PET-OMat-S (machine-learned potential) gives PrSCl (P4/nmm, tetragonal) an average volume per atom of 23.3 A^3/atom. r²SCAN+U gives Co2CrO5 (C2/c, monoclinic) a Cr–O nearest-neighbor distance of 1.83 angstrom and a Co–O nearest-neighbor distance of 1.85 angstrom. r²SCAN predicts that AgAl2Se4 (P-42m) has a density of states within about 0.2 eV of the Fermi energy of 0.525 states/eV per atom, a Hill shear modulus of 13.91 GPa, an aggregate Young's modulus Y (VRH) of 37.33 GPa, a C11 of 57.51 GPa, a C12 of 44.26 GPa and a C13 of 25.55 GPa. r²SCAN+rVV10 gives (C2H10N2)(C4H2O4) (P-1, triclinic) a N 2p PDOS per atom integrated over occupied states of 4.0 and an occupied N 2p band center relative to the valence band maximum of -6.78 eV. r²SCAN gives Ca5In2Ga2 (Cmce, orthorhombic) a g(E_F) of 0.52 per eV per atom. PBEsol predicts that MgLaPd2Ga (I-4m2, tetragonal) has an enthalpy of formation of -0.70 eV atom⁻¹. r²SCAN+rVV10 with HSE06 band edges predicts that a germanium antisite on the selenium site in orthorhombic germanium selenide (in the growth environment that most promotes this defect) (remark: further charges may be stable) has an E_form at the VBM (q = 0) of 1.88 eV, an E_form at the VBM (q = -1) of 2.45 eV and an E_form at the VBM (q = -2) of 2.96 eV. a learned potential, Reuss's bound at 300 K, on a structure that the potential relaxed and DFT didn't predicts that Hf4Al3 (P6/mmm) has a MLFF Reuss bound on the bulk modulus at T = 300 K of 119.4 GPa.